Computed values

Ni₃Au₂Ga₈ [Cmmm] by r2SCAN -> ρλ along the worst axis 13.7 ×10⁻¹⁶ Ω m²
BaInGaF6 [P3m1], O on F's site, site 3d at 0.83 0.17 0.47, in the growth that favours it most by r²SCAN with HSE06 band edges -> charge-state 0 formation energy (EF at the VB maximum) 1.61 eV, charge-state -1 formation energy (EF at the VB maximum) 3.02 eV
Y₂Ni₁₂Si₇ [P6̄] by r2SCAN -> 4d orbital population per Y atom (occupied states) 2.4, centre of gravity of the occupied Y 4d states with respect to the Fermi energy -3.09 eV, 3d orbital population per Ni atom (occupied states) 8.9, centre of gravity of the occupied Ni 3d states with respect to the Fermi energy -2.39 eV, 3p orbital population per Si atom (occupied states) 3.1, centre of gravity of the occupied Si 3p states with respect to the Fermi energy -4.17 eV
La₂MnTiS₆ [P2₁/c] by r2SCAN -> principal component of the electric field gradient at the lanthanum site -7.13 ×10²¹ V/m², EFG asymmetry (La) 0.43, abs(CQ) for La 35.5 MHz, maximum lanthanum nuclear quadrupole resonance (NQR) frequency 7.47 MHz, principal component of the electric field gradient at the manganese site 2.42 ×10²¹ V/m², EFG asymmetry (Mn) 0.66